Simulation summary

crystal  space group  functional  unit cell volume (6 atoms) [Å³]
Mg3SrZn2  P6/mmm  r2SCAN  142.2